According to r²SCAN+SOC, SrCa5S6 (C2/m) has a valence split off energy of 0.093 eV, a valence spin splitting of 0.00 meV, a valence spin splitting coefficient α of 0.00 eV Å, a conduction spin splitting of 0.00 meV and a conduction spin splitting coefficient α of 0.00 eV Å.
At the r²SCAN+SOC level, cubic MgHfF6 (Fm-3m) shows a valence split off energy of 0.032 eV, a valence spin splitting of 0.00 meV, a valence spin splitting coefficient α of 0.00 eV Å, a conduction spin splitting of 0.00 meV and a conduction spin splitting coefficient α of 0.00 eV Å.
According to r²SCAN+SOC, chalcopyrite CdSnP2 (I-42d) has a valence split off energy of 0.078 eV, a valence spin splitting of 0.00 meV and a conduction spin splitting of 0.00 meV.
At the r²SCAN+SOC level, cubic CaTa2O6 (Fm-3m) shows a valence split off energy of 0.017 eV, a valence spin splitting of 0.00 meV, a valence spin splitting coefficient α of 0.00 eV Å, a conduction split off energy of 0.41 eV and a conduction spin splitting of 0.00 meV.